r²SCAN+U run on LaNiO4 in P-1, at 600 K finished: lattice thermal conductivity = 3.6 W/(m K), isotopically pure lattice thermal conductivity = 3.6 W/(m K), lattice thermal conductivity in 100 nm grains = 2.9 W/(m K), lattice thermal diffusivity = 1.2 mm²/s, isochoric heat capacity = 2.98 MJ/(m³ K), heat capacity weighted anharmonic linewidth percent of frequency = 5.7